Calculated properties

Q: What does MS2 give for 1T-TiSe2?
A: The conventional cell volume is 69.15 Å³ and the number of atoms in the cell is 3.

Q: What does LDA give for L10 NiFe (P4/mmm)?
A: The unit cell volume (Z = 1) is 20.66 Å³.